First-principles data

DFT-r2SCAN gives TiNbNiAu (P4mm) a bulk modulus of 180 GPa.
r²SCAN+U predicts that Fe2GeO4 (I4_1/a) (at 300 kelvin) has a median free path (heat carriers) of 45 nm, a median speed (heat carriers) of 3.4 km/s and a median lifetime (heat carriers) of 13 ps.
DFT-r2SCAN gives Ti2Pt2NiCuAl2 (P-4m2) (-3% uniaxial strain along [001]) a calculated band gap of 0.00 eV.
DFT-r2SCAN gives Ca2Pd3PtAs4 (P-4m2) a states at the Fermi level of 0.41 per eV per atom.
r²SCAN+rVV10 predicts that amorphous Te62Sb30P8 (remark: a learned potential made the glass) has a density of 5.713 g/cm³, a Young's modulus of 21.790 GPa, a mean coordination of 2.656, a mean bond length of 2.834 Å and a formation energy of 0.046 eV/atom.
DFT-r2SCAN gives TiFeRuSi (F-43m) a gap slope with pressure of -4.7 meV/GPa, a calculated gap slope with log volume of 1.18 eV, a calculated least direct gap slope with log volume of -1.12 eV and a hydrostatic bulk modulus of 254 GPa.
DFT-r2SCAN predicts that Y2V4Fe3C3 (C2/c) has a mean Bader basin volume (Y) of 13.7 Å³, a mean Bader basin volume (V) of 10.3 Å³, a mean Bader basin volume (Fe) of 17.9 Å³ and a mean Bader basin volume (C) of 12.2 Å³.
DFT-PBEsol predicts that ordered Mg0.5Zn0.5O (Pmn2_1) (+0.8% (001) biaxial strain) has a volume of 12.4 Å³/atom.
DFT-r2SCAN gives a (100)-oriented SrPdF4 surface (I4/mcm) (top layer 2 F, then SrPd) a surface energy of 0.50 J/m2.
DFT-HSE06 gives Ba2BiV2O7(PO4) (P21/c) a calculated least direct gap of 4.55 eV, a calculated band gap with spin-orbit coupling of 4.26 eV and a calculated least direct gap with spin-orbit coupling of 4.26 eV.
HSE06 + spin-orbit coupling gives the CdSeTe (Te content 75%)–Hg0.4375Cd0.5Mg0.0625Te heterointerface, pseudomorphic on CdTe(001) an electron barrier from the first layer into the second of -0.259 eV, a hole barrier from the first layer into the second of -0.229 eV, a calculated first layer's gap of 1.09 eV and a calculated second layer's gap of 0.599 eV.
r²SCAN+rVV10 predicts that La4YTe5 (I4/m) has a states at Fermi level with spin-orbit coupling of 0.68 per eV per atom.
HSEsol predicts that cubic RbBH4 (F-43m) has a lattice constant a of 6.871 Å.
r²SCAN+rVV10 predicts that Na3CePu2Se6 (C2/m) has a volume of 26.7 Å³/atom.
DFT-r2SCAN predicts that Ba3Sc2F12 (P4/mbm) has a rms displacement at 298 K (Ba, c) of 0.091 Å, a rms displacement at 298 K (Ba, perpendicular to c) of 0.094 Å, a rms displacement at 298 K (Sc, c) of 0.078 Å, a rms displacement at 298 K (Sc, perpendicular to c) of 0.086 Å, a rms displacement at 298 K (F, c) of 0.103 Å and a rms displacement at 298 K (F, perpendicular to c) of 0.116 Å.
DFT-HSE06 predicts that AgSnTlS3 (Cmcm) (under biaxial strain of +1.6% in the (001) plane, other dimensions fixed) has a calculated smallest direct gap of 1.091 eV and a median energy of the optical transitions of 4.159 eV.
r²SCAN+U predicts that BiNiIn2O6 (R3) (remark: may be too low, without LO-TO splitting) has a highest phonon frequency of 584 cm-1.
r²SCAN+rVV10 predicts that InTi4Te8 (R3m) has a hole mass (in the ab plane) of 17 m_e and a hole mass (along c) of 24 m_e.
DFT-r2SCAN gives MgTiAgAu (F-43m) a reflectance (450 nm) of 41 %, a reflectance (550 nm) of 47 %, a reflectance (633 nm) of 49 % and a reflectance (650 nm) of 49 %.
dielectric-dependent PBE0 predicts that the a-Ti0.9Sc0.1O1.95/GaN interface (remark: a learned potential made the glass) has a calculated insulator gap of 4.766 eV.
r²SCAN+U+rVV10 gives MnAl2I2Cl6 (C2/m) an energy above hull of 71 meV/atom, a density of 2.77 g/cm³ and a formation energy with spin-orbit coupling of -1.444 eV/atom.
DFT-r2SCAN gives Ca2MgBiN (P4/mmm) a field gradient Vzz (Ca) of -7.09 ×10²¹ V/m², a field gradient's asymmetry (Ca) of 0.09, a quadrupole coupling size (Ca) of 7.00 MHz, a highest NQR line (Ca) of 1.50 MHz, a field gradient Vzz (Mg) of -4.88 ×10²¹ V/m² and a field gradient's asymmetry (Mg) of 0.00.
r²SCAN + spin-orbit coupling predicts that BaCu2SnSeS3 (P1) has a valence spin splitting of 0.00 meV, a valence spin splitting coefficient α of 0.13 eV Å, a conduction spin splitting of 0.00 meV and a conduction spin splitting coefficient α of 0.13 eV Å.
DFT-r2SCAN predicts that LiTlTeS3 (Cmcm) has a states at the Fermi level per eV per atom of its element (Tl 6s) of 0.004, a states at the Fermi level per eV per atom of its element (Tl 6p) of 0.006, a states at the Fermi level per eV per atom of its element (Te 5s) of 0.061, a states at the Fermi level per eV per atom of its element (Te 5p) of 0.089 and a states at the Fermi level per eV per atom of its element (S 3p) of 0.11.
DFT-r2SCAN gives ScTiZn6 (P-6m2) a field gradient Vzz (Sc) of 1.39 ×10²¹ V/m², a field gradient's asymmetry (Sc) of 0.00, a quadrupole coupling size (Sc) of 7.37 MHz, a highest NQR line (Sc) of 1.58 MHz, a field gradient Vzz (Ti) of 2.02 ×10²¹ V/m² and a field gradient's asymmetry (Ti) of 0.00.
r²SCAN+U predicts that alpha-Ni2P2O7 has a net magnetic moment of 0.09 μB/atom.
DFT-r2SCAN gives Sr4O3 (R-3m) a net magnetic moment of 0.00 μB/atom.
DFT-r2SCAN predicts that MoCoIr2 (Cmcm) has a bulk modulus of 303 GPa.
DFT-r2SCAN gives NdFeGe2 (P-1) a field gradient Vzz (Fe) of 3.21 ×10²¹ V/m² and a field gradient's asymmetry (Fe) of 0.68.
HSE06 + spin-orbit coupling predicts that n-type carriers in NbRuSb half-Heusler has a highest power factor over relaxation time (with a coefficient of at least 100 microvolt per K, 300 K) of 7.1 ×10¹⁰ W/(m K² s) and a highest power factor over relaxation time (with a coefficient of at least 100 microvolt per K, 600 K) of 20 ×10¹⁰ W/(m K² s).
DFT-r2SCAN gives Cr23C6 (Fm-3m) a cohesive energy of 4.23 eV per atom. Experimentally, it has a cohesive energy of 5.02 eV per atom (cubic, atomization energy from thermochemical data at 298 K).
DFT-r2SCAN predicts that Ta3CP (Cmcm) has an interband ε2 (3 eV) of 16 and an interband ε2 (5 eV) of 9.8.